Calculations on W3Al (Pm-3n) with r2SCAN yield a unit cell volume of 122.6 Å³, a number of formula units Z of 2 and a volume per atom of 15.33 Å³.